Simulation summary

compound & space group & system & functional & contribution of {0001} to the surface area of the equilibrium crystal shape (ECS) [%] \\
\hline
hexagonal Ti$_{3}$W$_{2}$Si$_{3}$C & P6$_{3}$/mcm, No. 193 & face: (0 0 1) & r²SCAN & 3 \\